Computed values

Within r²SCAN, magnesium iron germanide (MgFeGe2) (Cmcm, orthorhombic) is found to have an average volume of magnesium atoms by Bader partitioning of 6.1 Å³, an average volume of iron atoms by Bader partitioning of 15.5 Å³ and an average volume of germanium atoms by Bader partitioning of 20.4 Å³. cesium rubidium tin fluoride (Cs2RbSnF6) (R-3m, rhombohedral) was studied in r²SCAN, where its average volume of cesium atoms by Bader partitioning equals 39.1 Å³, its average volume of rubidium atoms by Bader partitioning equals 24.9 Å³, its average volume of tin atoms by Bader partitioning equals 13.9 Å³ and its average volume of fluorine atoms by Bader partitioning equals 18.4 Å³. Within r²SCAN, intermetallic CaPt2Sn (P6_3/mmc, hexagonal) is found to have an average volume of calcium atoms by Bader partitioning of 12.5 Å³, an average volume of platinum atoms by Bader partitioning of 24.4 Å³ and an average volume of tin atoms by Bader partitioning of 20.0 Å³. Within r²SCAN, In4B6O15 (R3, rhombohedral) is found to have an average volume of indium atoms by Bader partitioning of 11.6 Å³, an average volume of boron atoms by Bader partitioning of 1.6 Å³ and an average volume of oxygen atoms by Bader partitioning of 15.9 Å³. C10H14Cl2CoN2O2 (P-1, triclinic) was studied in r2SCAN+rVV10, where its average volume of nitrogen atoms by Bader partitioning equals 12.5 Å³, its average volume of hydrogen atoms by Bader partitioning equals 4.8 Å³, its average volume of cobalt atoms by Bader partitioning equals 9.8 Å³, its average volume of carbon atoms by Bader partitioning equals 10.1 Å³, its average volume of oxygen atoms by Bader partitioning equals 16.6 Å³ and its average volume of chlorine atoms by Bader partitioning equals 31.0 Å³. C16H14N2O (P2_1/m, monoclinic) was studied in r2SCAN+rVV10, where its average volume of carbon atoms by Bader partitioning equals 9.9 Å³, its average volume of hydrogen atoms by Bader partitioning equals 6.7 Å³, its average volume of oxygen atoms by Bader partitioning equals 17.2 Å³ and its average volume of nitrogen atoms by Bader partitioning equals 13.7 Å³. Within r²SCAN, Pt6AuAl (P4/mmm) is found to have an average volume of platinum atoms by Bader partitioning of 16.9 Å³, an average volume of gold atoms by Bader partitioning of 15.8 Å³ and an average volume of aluminum atoms by Bader partitioning of 4.8 Å³. Within r²SCAN, intermetallic Zr2AuZn3 (Fmmm, orthorhombic) is found to have an average volume of zirconium atoms by Bader partitioning of 15.2 Å³, an average volume of gold atoms by Bader partitioning of 24.2 Å³ and an average volume of zinc atoms by Bader partitioning of 16.6 Å³.